First-principles data

ReB2-type ruthenium diboride, -1% uniaxial strain along [0001] by PET-OMAD-S (machine-learned potential) -> lowest optical phonon frequency at Γ (imaginary shown as negative) 183.9 cm⁻¹
CuMg3Pd in Cmcm, No. 63 by r2SCAN -> reflectance dip wavelength 580 nm, R at the reflectance dip 67 %
Mg3SSe2 in Immm, No. 71 by LDA (remark: doubtful: it includes the strain energy of another functional's geometry) -> formation energy from the elements -1.38 eV/atom
GeSe8V4 in I-4m2, No. 119 by r2SCAN -> saturation magnetisation μ_0M_s 0.32 T, P(EF) 84 %
L12 Fe3Pt by rev-vdW-DF2 -> spin magnetic moment of Fe 2.70 Bohr magnetons, spin magnetic moment of Pt 0.40 Bohr magnetons [experiment: ordered moment = 2.7 μB (ordered fcc, for Fe), ordered moment = 0.5 μB (Cu3Au type, for Pt, 4.2 K, atomically ordered)]
Mo3S3SeTe2 in Cm by HSE06+D3(BJ) -> calculated electronic band gap 1.18 eV
AlAsBa2Bi in P21/m, No. 11 by r2SCAN+rVV10 -> imaginary part of the dielectric constant due to interband transitions at 0.5 eV 1.6, imaginary part of the dielectric constant due to interband transitions at 0.75 eV 3.8, imaginary part of the dielectric constant due to interband transitions at 1 eV 7.3, imaginary part of the dielectric constant due to interband transitions at 1.25 eV 7.2, imaginary part of the dielectric constant due to interband transitions at 1.5 eV 5.7, imaginary part of the dielectric constant due to interband transitions at 2 eV 6.0
o-hafnium dioxide in Pca21, No. 29, Al–Ta defect pair (AlHf–TaHf) by HSE06 (remark: some electrons of Al_Hf–Ta_Hf(-4) may be the host's own; Al_Hf–Ta_Hf(-4) may not be converged; some electrons of Al_Hf–Ta_Hf(-5) may be the host's own; Al_Hf–Ta_Hf(-5) may not be converged) -> (4-/5-) charge transition level above the VBM 5.66 eV, (4-/5-) charge transition level below the CBM 0.42 eV